[r²SCAN+rVV10] CsRbReS4 (space group P21/m): volume per atom = 30.6 Å³/atom
[r²SCAN+rVV10] Bi2CoLa4 (space group I4/mmm): net spin moment with SOC = 0.58 μB per formula unit
[r²SCAN+U shifted to the HSE06 gap] F8H2MoNa (space group Cccm): calculated absorption onset energy minus bandgap = 3.01 eV, E_onset (direct absorption, α = 10/μm) = 5.58 eV, 589 nm absorption coefficient due to k-conserving transitions = 0.00 per μm, ideal solar cell efficiency for a 0.5 μm thick absorber with direct absorption only = 0.4 %
[r²SCAN with HSE06 band edges] Ca6HfO8 (space group Fm-3m), oxygen vacancy, 24e site at (0.22, 0, 0), most favorable growth conditions for the defect (remark: further charges may be stable): formation energy for E_F in the middle of the band gap = -0.01 eV
[hybrid DFT (HSE06)] CsCuPuSe3 (space group Cmcm): calculated energy gap = 0.98 eV
[DFT (r2SCAN)] crystalline RuTa on an amorphous HfO2 substrate, with 4.5 O/nm² at the interface (remark: a learned potential made the glass): vacuum work function of the electrode cleaved from the insulator = 5.144 eV, unrelaxed W_ad = 3.083 J/m²
[DFT-PBEsol] BaSe6 (space group C2/c): E_form = -0.52 eV/atom
[r²SCAN+U] Fe2K3O12P3 (space group C2/c): net spin moment = 0.00 μ_B/atom
[HSEsol] bismuth oxyselenide (Bi2O2Se) (space group I4/mmm): calculated minimum direct energy gap = 2.26 eV
[r²SCAN+rVV10] non-crystalline 59HfO2·41SiO2 (remark: a learned potential made the glass; this method failed its lab check; its conductivities tend to be low): thermal conductivity at 300 K from Allen-Feldman theory = 0.628 W m-1 K-1, D_th at 300 K = 0.288 mm²/s
[hybrid DFT (HSE06)] amorphous HfO2, Os on Hf's site, mean over sites (remark: this method failed its lab check; a learned potential made the glass): effective U for charge state +1 = 1.09 eV, effective U for charge state 0 = 0.77 eV, effective U for charge state -1 = 0.51 eV
[DFT (r2SCAN)] N3NiTi6 (space group P21/m): average QTAIM atomic volume of Ni = 20.4 Å^3, average QTAIM atomic volume of Ti = 10.9 Å^3, average QTAIM atomic volume of N = 11.4 Å^3